r²SCAN+rVV10 predicts that NbRbO3 (space group P4mm) has a volume of the conventional unit cell (Z = 1) of 67.85 Å³. HSE06+D3 predicts that CH3F2NOS (space group P-1) has a volume of the conventional unit cell (Z = 2) of 206.3 Å³ and a volume per atom of 11.46 Å³.